First-principles data

Task: estimate the HSE06+D3 result for trigonal Ga2TeSe (space group P-3m1) (at 4 gigapascals).
Answer: change in volume -11.17 %

Q: What does r2SCAN give for wurtzite AlAs (space group P63mc) (at 1 GPa)?
A: The change in volume is -1.267 %.

Q: What does r2SCAN give for tetragonal Ta-Ru-Zn compound Ta8Ru3Zn (space group P4/mmm) (at 8 gigapascals)?
A: The change in volume is -3.208 %.

Q: What does r2SCAN give for Nb3Sb2 (space group R-3m) (at 1 GPa)?
A: The change in volume is -0.758 %.